Simulation summary

Calculations on orthorhombic Na<sub>2</sub>CuSe<sub>2</sub> (Cmc2<sub>1</sub>, orthorhombic) with DFT-r2SCAN yield a cell volume of 444.6 Å³, a number of atoms in the cell of 20 and a volume per atom of 22.23 Å³.
Calculations on In28Ga3BO48 (P-1) with DFT-r2SCAN yield a unit cell volume (80 atoms) of 1022 Å³.
With r²SCAN+rVV10, we obtain for cubic Cr<sub>7</sub>Ge (Pm-3, cubic) a unit cell volume of 92.20 Å³ and a number of atoms in the cell of 8.
Calculations on orthorhombic Zr<sub>3</sub>Cu<sub>5</sub> (Cmce, orthorhombic) with DFT-r2SCAN yield a unit cell volume (Z = 8) of 1023 Å³.
Calculations on monoclinic Gd(NO<sub>3</sub>)(OH)<sub>2</sub> (P2<sub>1</sub>, monoclinic) with DFT-r2SCAN yield a cell volume V (18 atoms) of 180.9 Å³.
With DFT-r2SCAN, we obtain for orthorhombic Y<sub>2</sub>NbCo<sub>2</sub> (Immm, orthorhombic) a unit-cell volume (Z = 2) of 194.6 Å³.
Calculations on Mo5N3 (P63/mmc) with DFT-r2SCAN yield a cell volume (Z = 2) of 183.7 Å³.
Calculations on UAu2Pb (I4/mmm) with DFT-r2SCAN yield a volume of the unit cell of 185.8 Å³, a number of atoms in the cell of 8 and a volume per atom of 23.23 Å³.
With DFT-PBEsol, we obtain for trigonal Hf<sub>6</sub>PtSn (P-3, trigonal) a unit cell volume (24 atoms) of 477.1 Å³.
With PBE+U, we obtain for orthorhombic BiMg<sub>2</sub>VO<sub>6</sub> (Pnma, orthorhombic) a cell volume V of 548.8 Å³ and a number of formula units Z of 4.
With DFT-r2SCAN, we obtain for KInS2 (C2/c) a conventional cell volume of 1823 Å³, a number of atoms in the cell of 64 and a volume per atom of 28.48 Å³.
With EAM (force field), we obtain for L12 AuAg<sub>3</sub> (Pm-3m, cubic) a unit-cell volume (4 atoms) of 67.25 Å³ and a volume per atom of 16.81 Å³.